cubic Pd₃SmB (Pm3̄m, no. 221) was studied in DFT (r2SCAN), where its cell volume V equals 82.13 Å³ and its number of formula units Z equals 1.
Within hybrid DFT (HSE06), PdAgF4 (C2/m) is found to have a cell volume V (Z = 2) of 185.5 Å³.